Computed values

| crystal | symmetry | functional | result |
|---|---|---|---|
| C26H22N4O2 | P-1 | r2SCAN+rVV10 | C 2p orbital occupancy per atom 2.7; occupied C 2p band center relative to the valence band maximum -5.42 eV; H 1s orbital occupancy per atom 0.6; occupied H 1s band center relative to the valence band maximum -6.57 eV; O 2p orbital occupancy per atom 4.7; occupied O 2p band center relative to the valence band maximum -4.91 eV |
| Hg2(H4TeO6)(H6TeO6)·2H2O | P-1 | r2SCAN+rVV10 | Te 5p orbital occupancy per atom 1.3; occupied Te 5p band center relative to the valence band maximum -6.26 eV; O 2p orbital occupancy per atom 5.0; occupied O 2p band center relative to the valence band maximum -3.26 eV |
| Li2RuCdH6 | Cm | r²SCAN | Ru 4d orbital occupancy per atom 7.8; occupied Ru 4d band center relative to the valence band maximum -1.43 eV; Cd 4d orbital occupancy per atom 10; occupied Cd 4d band center relative to the valence band maximum -7.79 eV; H 1s orbital occupancy per atom 1.3; occupied H 1s band center relative to the valence band maximum -3.17 eV |
| Na3Tl2NbSe6 | C2/m | r2SCAN+rVV10 | Tl 6s orbital occupancy per atom 1.5; centre of gravity of the occupied Tl 6s states with respect to the Fermi energy -5.36 eV; Tl 6p orbital occupancy per atom 1.4; Nb 4d orbital occupancy per atom 3.8; Se 4p orbital occupancy per atom 4.7; centre of gravity of the occupied Se 4p states with respect to the Fermi energy -2.43 eV |
| C11H12Cl3NO3 | P-1 | r2SCAN+rVV10 | N 2p orbital occupancy per atom 3.8; occupied N 2p band center relative to the valence band maximum -4.98 eV; Cl 3p orbital occupancy per atom 5.0; occupied Cl 3p band center relative to the valence band maximum -2.98 eV |
| Sm2Ni3Si5 | Ibam | r²SCAN | Sm 5d orbital occupancy per atom 2.5; centre of gravity of the occupied Sm 5d states with respect to the Fermi energy -3.24 eV; Ni 3d orbital occupancy per atom 8.9; centre of gravity of the occupied Ni 3d states with respect to the Fermi energy -2.70 eV; Si 3p orbital occupancy per atom 2.9; centre of gravity of the occupied Si 3p states with respect to the Fermi energy -4.10 eV |
| Sr2Pd2Ge | C2/c | r²SCAN | Pd 4d orbital occupancy per atom 9.5; centre of gravity of the occupied Pd 4d states with respect to the Fermi energy -3.14 eV; Ge 4s orbital occupancy per atom 1.6; centre of gravity of the occupied Ge 4s states with respect to the Fermi energy -8.47 eV; Ge 4p orbital occupancy per atom 3.4; centre of gravity of the occupied Ge 4p states with respect to the Fermi energy -2.60 eV |
| YMg2Si2 | I4/mmm | r²SCAN | Y 4d orbital occupancy per atom 2.3; centre of gravity of the occupied Y 4d states with respect to the Fermi energy -2.23 eV; Si 3p orbital occupancy per atom 3.6; centre of gravity of the occupied Si 3p states with respect to the Fermi energy -3.12 eV |